[r²SCAN] cadmium-doped GaAs with a dopant concentration of 10^16 cm⁻³, grown at 1000 °C and anion share 0.35: log10 of the holes per cm³ = 16.46, log10 of the compensating charge per cm³ = 12.22, log10 of the solubility per cm³ = 19.80, supersaturation = -1.32 eV